monoclinic As2P [#8] was studied in r2SCAN and r2SCAN+rVV10, where its highest polar LO phonon frequency equals 384 cm-1.
Within r²SCAN, trigonal SnTiGeO6 [#163] is found to have a highest polar LO phonon frequency of 767 cm-1.
Within r2SCAN and r2SCAN+rVV10, beta-bismuth monoiodide [#12] is found to have a highest polar LO phonon frequency of 136 cm-1.
orthorhombic TiNaF4 [#60] was studied in r2SCAN+U and HSE06, where its highest polar LO phonon frequency equals 691 cm-1.
Within r2SCAN and r2SCAN+rVV10, tetragonal ordered MgTe0.25Se0.5S0.25 [#115] is found to have a highest polar LO phonon frequency of 368 cm-1.
Within r2SCAN and HSE06, monoclinic SrCuSe2O6 [#15] is found to have a highest polar LO phonon frequency of 865 cm-1.
Within r²SCAN, orthorhombic Tb2SrO4 [#62] is found to have a highest polar LO phonon frequency of 622 cm-1.
monoclinic InScLa2O6 [#14] was studied in r²SCAN, where its highest polar LO phonon frequency equals 632 cm-1.
MgNi4O8 [R-3m] was studied in r2SCAN+U and HSE06, where its highest polar LO phonon frequency equals 683 cm-1.
SrMo2O5(SeO3)2 [P-1] was studied in r2SCAN and r2SCAN+rVV10, where its highest polar LO phonon frequency equals 991 cm-1.
Within r²SCAN, orthorhombic ordered Cs0.75Na0.25Pb [#63] is found to have a highest polar LO phonon frequency of 191 cm-1.
Within r2SCAN+U and HSE06, tetragonal Cr2La2SrO7 [#139] is found to have a highest polar LO phonon frequency of 765 cm-1.
Within r²SCAN, orthorhombic Mo2PrCsO8 [#49] is found to have a highest polar LO phonon frequency of 966 cm-1.
monoclinic UCu2Sr2S5 [#12] was studied in r2SCAN and HSE06, where its highest polar LO phonon frequency equals 346 cm-1.
monoclinic Sn4O9P2 [#14] was studied in r²SCAN, where its highest polar LO phonon frequency equals 1132 cm-1.
monoclinic tantala (Ta2O5) [#12] was studied in r2SCAN and r2SCAN+rVV10, where its highest polar LO phonon frequency equals 1016 cm-1.